DFT results

Compound; Space group; Functional; Result
HfNbSnS6; No. 149; rev-vdW-DF2; conventional cell volume (9 atoms) 197.7 Å³
BeZnS2; P-4m2; RPBE; "conventional cell volume 71.07 Å³; number of formula units Z 1"
K4InBrCl4; No. 8; HSE; "conventional cell volume 666.5 Å³; number of formula units Z 2"
GaAsO4; No. 12; r2SCAN+U; conventional cell volume (Z = 4) 267.1 Å³
MgCd3Zn2Te6; No. 8; HSE; "conventional cell volume 790.0 Å³; number of formula units Z 2; volume per atom 32.92 Å³"
MnCoPd2; No. 47; GGA-PBE; "conventional cell volume 56.36 Å³; number of atoms in the cell 4"
CaNi2As2; No. 129; r²SCAN; "conventional cell volume (Z = 2) 161.8 Å³; volume per atom 16.18 Å³"
LiCa3FeO6; No. 167; r²SCAN; conventional cell volume (hexagonal axes, 66 atoms) 740.5 Å³